amorphous Tb0.6Si0.4O1.7 on 4H-SiC | DFT (r2SCAN) (remark: a learned potential made the glass) | ρ (insulator) 5.755 g/cc | high-frequency dielectric constant of the insulator 3.105
a-Lu0.6P0.4O1.16N0.5 deposited on 4H-SiC | DFT (r2SCAN) (remark: a learned potential made the glass) | ρ (insulator) 6.40 g/cc | high-frequency dielectric constant of the insulator 3.35
amorphous Ta0.8Hf0.2O2.06N0.23 on GaN | DFT (r2SCAN) (remark: a learned potential made the glass) | ρ (insulator) 7.377 g/cc | high-frequency dielectric constant of the insulator 4.130
a-Zn0.9Ge0.1O1.1 deposited on GaN | DFT (r2SCAN) (remark: a learned potential made the glass) | ρ (insulator) 5.068 g/cc | high-frequency dielectric constant of the insulator 3.849
a-Si0.8Ga0.2O1.63N0.18 deposited on GaSb | DFT (r2SCAN) (remark: a learned potential made the glass; this method failed its lab check) | ρ (insulator) 2.625 g/cc | high-frequency dielectric constant of the insulator 2.378
amorphous Al0.7La0.3O1.5 on GaN | DFT (r2SCAN) (remark: a learned potential made the glass) | ρ (insulator) 4.08 g/cc | high-frequency dielectric constant of the insulator 3.09
a-Ti0.6Ga0.4O1.1N0.47 deposited on GaN | DFT (r2SCAN) (remark: a learned potential made the glass) | ρ (insulator) 4.116 g/cc | high-frequency dielectric constant of the insulator 5.258
a-Ba0.7La0.3O1.15 deposited on GaN | DFT (r2SCAN) (remark: a learned potential made the glass) | ρ (insulator) 5.262 g/cc | high-frequency dielectric constant of the insulator 3.659
amorphous Al0.9Er0.1O1.5 on GaN | DFT (r2SCAN) (remark: a learned potential made the glass) | ρ (insulator) 3.66 g/cc | high-frequency dielectric constant of the insulator 2.78
a-La0.8P0.2O1.7 deposited on GaN | DFT (r2SCAN) (remark: a learned potential made the glass) | ρ (insulator) 5.47 g/cc | high-frequency dielectric constant of the insulator 3.67
a-Ti0.9Y0.1O1.95 deposited on 4H-SiC | DFT (r2SCAN) (remark: a learned potential made the glass) | ρ (insulator) 3.67 g/cc | high-frequency dielectric constant of the insulator 4.75
amorphous Si0.7Hf0.3O1.71N0.19 on Si | DFT (r2SCAN) (remark: a learned potential made the glass; this method failed its lab check) | ρ (insulator) 3.913 g/cc | high-frequency dielectric constant of the insulator 2.648
a-P2Zr2O9 deposited on GaAs | DFT (r2SCAN) (remark: a learned potential made the glass; this method failed its lab check) | ρ (insulator) 3.295 g/cc | high-frequency dielectric constant of the insulator 2.894
a-Ga0.9Y0.1O1.5 deposited on 4H-SiC | DFT (r2SCAN) (remark: a learned potential made the glass) | ρ (insulator) 4.998 g/cc | high-frequency dielectric constant of the insulator 3.418
a-B2O3 deposited on 4H-SiC | DFT (r2SCAN) (remark: a learned potential made the glass) | ρ (insulator) 1.553 g/cc | high-frequency dielectric constant of the insulator 1.930